Calculated properties

According to DFT-PBEsol, ScPt2Ga4 (R-3m) has a density of 10.36 g/cm³, an energy above competing phases of -1 meV/atom and a states at Fermi level of 0.20 per eV per atom. According to HSEsol, Cu4MnSe4 (I-42m) has a density of 6.03 g/cm³ and an energy above competing phases of 64 meV/atom. At the DFT-r2SCAN level, LiMn3N (Pm-3m) shows a density of 4.93 g/cm³, an energy above competing phases of 92 meV/atom, a cohesive energy of 3.48 eV/atom and a states at Fermi level of 0.47 per eV per atom. At the DFT-r2SCAN level, CaCuMgVSe4 (P1) shows a density of 4.58 g/cm³, an energy above competing phases of 77 meV/atom, a cohesive energy of 4.05 eV/atom and a states at Fermi level of 0.16 per eV per atom. At the DFT-HSE06 level, Al8V7SiO28 (P1) shows a density of 3.36 g/cm³ and an energy above competing phases of 65 meV/atom. According to r2SCAN+rVV10, YTaF8 (P21) has a density of 5.45 g/cm³, an energy above competing phases of -8 meV/atom and a cohesive energy of 5.90 eV/atom. According to r2SCAN+U, TlMnF6 (P-1) has a density of 5.56 g/cm³ and an energy above competing phases of 24 meV/atom. According to DFT-r2SCAN, Li2TlSbO4 (I-42m) has a density of 5.844 g/cm³, a mean distance to the nearest neighbour of 2.041 Å, a lattice constant a of 5.457 Å, a lattice constant c of 7.709 Å and a mean distance from the Sb site to its 4 nearest neighbours of 1.891 Å. At the DFT-r2SCAN level, Co3Fe3Cu2 (Cmmm) shows a density of 8.578 g/cm³, a mean distance to the nearest neighbour of 2.491 Å, a lattice constant a of 6.884 Å, a lattice constant b of 7.296 Å, a lattice constant c of 3.634 Å and a mean distance from the Co site to its 12 nearest neighbours of 2.526 Å. According to DFT-r2SCAN, zinc-blende GaAs (F-43m) (+4.5% uniaxial strain along [001]) has a density of 5.177 g/cm³, a mean distance to the nearest neighbour of 2.472 Å, a shortest distance from As to its first shell of neighbours of 2.472 Å, a longest distance from As to its first shell of neighbours of 2.472 Å and a mean transverse strain of -1.220 %. When unstrained GaAs (cubic, F-43m) is measured, the density is 5307 kg/m³ (single crystal). According to a learned potential, amorphous Si68Mg32 oxynitride with 18% N has a density of 2.611 g/cm³, a number density of 78.372 atoms/nm³ and a mean coordination of the cations of 4.231. At the DFT-r2SCAN level, NiZr7Te14 (P-3) shows a density of 6.34 g/cm³, a cohesive energy of 4.45 eV/atom and a states at Fermi level of 0.37 per eV per atom. At the DFT-r2SCAN level, Ni4CuZn (Cmmm) shows a density of 9.14 g/cm³. At the DFT-r2SCAN level, Ti2Al4C5 (R-3m) shows a density of 3.64 g/cm³, an energy above competing phases of 74 meV/atom, a cohesive energy of 6.04 eV/atom and a states at Fermi level of 0.18 per eV per atom. According to DFT-r2SCAN, SiO2 (silicon(IV) oxide) (C2/m) has a density of 1.71 g/cm³. In the lab, SiO2 (phase not stated) shows a density of 2.65 g/cm³ (crystalline). According to DFT-r2SCAN, Cs3Bi3SeS5 (Cm) has a density of 5.585 g/cm³, a mean distance to the nearest neighbour of 3.010 Å, a lattice constant a of 7.274 Å, a lattice constant b of 12.60 Å, a lattice constant c of 8.558 Å and a β of the conventional cell of 106.5 °. At the rev-vdW-DF2 level, LaOI (lanthanum oxide iodide) (P4/nmm) shows a density of 5.95 g/cm³ and an energy above competing phases of -170 meV/atom. At the DFT-r2SCAN level, NiRhPdAl (F-43m) shows a density of 9.34 g/cm³. According to DFT-r2SCAN, HfNi4Ga (F-43m) has a density of 10.65 g/cm³, an energy above competing phases of 57 meV/atom, a cohesive energy of 5.05 eV/atom and a states at Fermi level of 0.62 per eV per atom. According to r2SCAN+rVV10, GeSbS glass (atomic ratio Ge:Sb:S = 37:27:36) (remark: a learned potential made the glass) has a density of 4.505 g/cm³, a Young's modulus of 34.591 GPa, a mean coordination of 3.067, a mean bond length of 2.510 Å and a formation energy of -0.066 eV/atom. At the r2SCAN+rVV10 level, amorphous Si61B30Zr9 oxide (remark: a learned potential made the glass) shows a density of 2.35 g/cm³. At the DFT-r2SCAN level, CaZrSe3 (calcium zirconium selenide) (P2_1/m) shows a density of 4.42 g/cm³, an energy above competing phases of 28 meV/atom and a cohesive energy of 4.92 eV/atom. At the DFT-r2SCAN level, PmScO3 (Pnma) shows a density of 6.18 g/cm³ and an energy above competing phases of -34 meV/atom. According to r2SCAN+rVV10, Bi2OF4 (C2/c) has a density of 8.85 g/cm³, an energy above competing phases of -4 meV/atom and a cohesive energy of 4.04 eV/atom.